First-principles data

HfZr3N2 (space group Amm2), (010) surface, 7.6 Å film by HSE06 -> workfunction 3.35 eV